Calculated properties

At the DFT-r2SCAN level, GaTaP2O12S [Cc] (remark: has imaginary modes) shows an ion-clamped dielectric constant of 2.89, a refractive index n of 1.70, a linear birefringence of 0.037, a R (below Eg) of 0.067, an electronic contribution to the polarizability of 21.2 Å³ per formula unit and a highest polar LO phonon frequency of 1350 cm⁻¹.
At the DFT-r2SCAN level, CaGeN2 [P41212] shows an ion-clamped dielectric constant of 5.10, a frequency of the softest optical mode at the Brillouin-zone center of 54 cm⁻¹ and an ω_max(Γ) with LO–TO splitting of 829 cm⁻¹.
According to r2SCANh, scheelite-type barium molybdate(VI) has an ion-clamped dielectric constant of 3.27.
At the r2SCAN and r2SCAN+rVV10 level, CuC3N3H4Cl [P-1] shows an ion-clamped dielectric constant of 3.26, a vibrational part of the static dielectric constant of 1.17, a refractive index n of 1.81, a linear birefringence of 0.323, a R (below Eg) of 0.082 and an electronic contribution to the polarizability of 13.2 Å³ per formula unit.
According to DFT-HSE06, BaNb2O6 (barium metaniobate) [Pmma] has an ion-clamped dielectric constant of 4.84, a refractive index n of 2.20, a linear birefringence of 0.268, a R (below Eg) of 0.141 and an electronic contribution to the polarizability of 17.0 Å³ per formula unit.
According to DFT-r2SCAN, ZrBi2CaO6 [R3] has an ion-clamped dielectric constant of 5.07, a vibrational part of the static dielectric constant of 26.4, a refractive index n of 2.25, a linear birefringence of 0.067, a R (below Eg) of 0.148 and an electronic contribution to the polarizability of 20.8 Å³ per formula unit.
At the r2SCAN and r2SCAN+rVV10 level, YbBr2 (ytterbium dibromide) [Pbca] shows an ion-clamped dielectric constant of 4.19, a vibrational part of the static dielectric constant of 4.12, a refractive index n of 2.05, a linear birefringence of 0.024, a R (below Eg) of 0.118 and an electronic contribution to the polarizability of 10.5 Å³ per formula unit.
At the r2SCAN and HSE06 level, PdBF5 [P4/n] shows an ion-clamped dielectric constant of 2.46, a vibrational part of the static dielectric constant of 2.01, a refractive index n of 1.57, a linear birefringence of 0.269, a R (below Eg) of 0.049 and an electronic contribution to the polarizability of 6.85 Å³ per formula unit.